First-principles data

Within mBEEF, HfRuSi (P-62m) is found to have a unit-cell volume (Z = 3) of 136.4 Å³ and a volume per atom of 15.16 Å³. Within HISS+SOC, tetragonal Al₂TiSi (I4/mmm) is found to have a volume of the unit cell of 116.7 Å³ and a number of formula units Z of 2. Within BEEF-vdW, rhombohedral ScSb₃Se₂Te₄ (R3m) is found to have a unit cell volume (hexagonal axes, Z = 3) of 959.0 Å³. rhombohedral ZnHg₃Te₄ (R3m) was studied in r2SCAN, where its volume of the conventional unit cell (hexagonal axes, 24 atoms) equals 809.2 Å³. Within PBE, trigonal VGaCGe (P3m1) is found to have a volume of the unit cell (8 atoms) of 129.2 Å³. Within PET-OMAD-S (machine-learned potential), cubic PtGe (F4̄3m) is found to have a unit-cell volume of 170.0 Å³ and a number of atoms in the cell of 8. orthorhombic Zr₂Ge₃ (Fmmm) was studied in r2SCAN, where its cell volume equals 746.8 Å³, its number of atoms in the cell equals 40 and its volume per atom equals 18.67 Å³. Within SevenNet-l3i5 (machine-learned potential), rhombohedral SnGeSeTe (R3m) is found to have a cell volume V (hexagonal axes, 12 atoms) of 343.3 Å³ and a volume per atom of 28.61 Å³. Within r2SCAN, HfZrCoAs (P21/m) is found to have a volume of the conventional unit cell (Z = 2) of 139.2 Å³. Within r2SCAN+rVV10, monoclinic PaNiKTe₃ (P2₁/m) is found to have a cell volume V of 379.0 Å³ and a number of atoms in the cell of 12. BeFeSi (I4mm) was studied in PBEsol, where its conventional cell volume equals 57.30 Å³ and its number of atoms in the cell equals 6. SnZrS2Se2 (P2/m) was studied in PBE+D3(BJ), where its unit cell volume equals 141.9 Å³, its number of formula units Z equals 1 and its volume per atom equals 23.65 Å³.